We ran r²SCAN on monoclinic PaY2Li3S6 in C2/m and found that its net magnetic moment is 0.00 μB/formula unit.